Computed values

SOGGA gives LaZnPN (space group R3m) a cell volume V (hexagonal axes) of 226.5 Å³, a number of atoms in the cell of 12 and a volume per atom of 18.88 Å³. SevenNet-l3i5 (machine-learned potential) predicts that BaPd2Zn (space group Pmmn) has a cell volume V of 194.6 Å³ and a number of atoms in the cell of 8. DFT-r2SCAN gives CsRb2YI6 (space group R3) a cell volume V (hexagonal axes, 30 atoms) of 1630 Å³. PET-OMat-S (machine-learned potential) gives TaWIrCo5 (space group Amm2) a cell volume V (16 atoms) of 198.0 Å³. r2SCAN+rVV10 gives NaLi2As (space group Pnma) a cell volume V (Z = 4) of 302.1 Å³ and a volume per atom of 18.88 Å³. r2SCAN+D4 gives Ho3O4Cl (space group R-3m) a cell volume V (hexagonal axes, Z = 6) of 729.6 Å³. r2SCAN+rVV10 predicts that Fr2MgSe2 (space group Ibam) has a cell volume V of 762.0 Å³, a number of formula units Z of 4 and a volume per atom of 38.10 Å³. DFT-r2SCAN predicts that ErMg (space group Pm-3m) has a cell volume V of 53.14 Å³, a number of atoms in the cell of 2 and a volume per atom of 26.57 Å³. DFT-r2SCAN gives La3CuGa10 (space group Pmmm) a cell volume V of 290.6 Å³ and a number of formula units Z of 1. DFT-r2SCAN gives Ti4TaN4 (space group I4/m) a cell volume V (Z = 2) of 191.2 Å³. OFR2 gives Al2W5 (space group R-3m) a cell volume V (hexagonal axes) of 324.0 Å³, a number of atoms in the cell of 21 and a volume per atom of 15.43 Å³. SevenNet-l3i5 (machine-learned potential) gives Au2PdInSn4 (space group P2/m) a cell volume V (8 atoms) of 195.7 Å³.